DFT results

## BaBe2ZnB2O6F2 [P-3]
r2SCAN results
cell volume: 140.8 Å³
number of atoms in the cell: 14